{"formula": "In₃₂P₃₁I", "sg": "P4̄3m, no. 215", "xc": "r²SCAN+rVV10", "net moment m per formula unit [μB]": 0.00}
{"formula": "Ca3MgTe4", "sg": "R-3m", "xc": "r2SCAN meta-GGA", "net moment m per formula unit [μB]": 0.00}